According to r2SCAN+rVV10, (H$_3$O)C$_2$O$_2$Cl$_2$F·5H$_2$O (space group P$\bar{1}$, triclinic) has an energy above the hull (EAH) of 96 meV per atom, a cohesive energy E$_c$ of 3.80 eV per atom and a crystal density of 1.65 g/cc.
At the DFT (r2SCAN) level, Rb$_2$Rh(IO$_3$)$_6$ (space group R$\bar{3}$, rhombohedral) shows an energy above the hull (EAH) of 0.0 meV per atom, a cohesive energy E$_c$ of 3.04 eV per atom, a crystal density of 5.08 g/cc and a formation energy E$_f$ calculated with spin–orbit coupling (SOC) of -0.596 eV per atom.
According to r2SCAN+U+rVV10, GaVBr$_4$ (space group C2/m, monoclinic) has an energy above the hull (EAH) of 97 meV per atom and a crystal density of 4.28 g/cc.
At the r2SCAN+rVV10 level, epsilon-InSe (space group P$\bar{6}$m2, hexagonal) shows an energy above the hull (EAH) of 0.0 meV per atom, a cohesive energy E$_c$ of 3.33 eV per atom and a crystal density of 5.47 g/cc. As measured, InSe (phase not stated) has a density of 5.55 g/cm³.
According to r2SCAN+rVV10, K3SmTb2S6 (space group C2/m) (remark: 4f levels left out) has an energy above the hull (EAH) of 1 meV per atom and a crystal density of 4.14 g/cc.
According to r2SCAN+U+rVV10, dittmarite-type NH4NiPO4·H2O has an energy above the hull (EAH) of 0.0 meV per atom and a crystal density of 2.77 g/cc. In the lab, NH4NiPO4·H2O (Pmn21) shows a density of 2.7 g/cm³ (orthorhombic).
At the r2SCAN+rVV10 level, NpZrS4 (space group C2/m) shows an energy above the hull (EAH) of 109 meV per atom, a cohesive energy E$_c$ of 5.61 eV per atom, a crystal density of 5.03 g/cc and a formation energy E$_f$ calculated with spin–orbit coupling (SOC) of -1.746 eV per atom.
At the r2SCAN+U+rVV10 level, TiCl$_3$ (space group C2/c, monoclinic) shows an energy above the hull (EAH) of 0.0 meV per atom and a crystal density of 2.66 g/cc. As measured, TiCl3 (α, R-3) has a density of 2.66 g/cm³ (293 K, pycnometry).
According to DFT (r2SCAN), Gd2MoO6 (space group I41/acd) has an energy above the hull (EAH) of 9 meV per atom, a cohesive energy E$_c$ of 6.55 eV per atom and a crystal density of 7.00 g/cc.
At the DFT (r2SCAN) level, TlBi(CO$_3$)$_2$ (space group C2/c, monoclinic) shows an energy above the hull (EAH) of 5 meV per atom, a cohesive energy E$_c$ of 5.03 eV per atom, a crystal density of 6.08 g/cc and a formation energy E$_f$ calculated with spin–orbit coupling (SOC) of -1.289 eV per atom.
According to r2SCAN+rVV10, C$_7$H$_4$OCl$_2$ (space group P2$_1$, monoclinic) has an energy above the hull (EAH) of 280 meV per atom, a cohesive energy E$_c$ of 5.07 eV per atom and a crystal density of 1.72 g/cc.
According to r2SCAN+rVV10, C$_7$H$_{15}$BrN$_2$O (space group P2$_1$, monoclinic) has an energy above the hull (EAH) of 178 meV per atom, a cohesive energy E$_c$ of 4.17 eV per atom and a crystal density of 1.47 g/cc.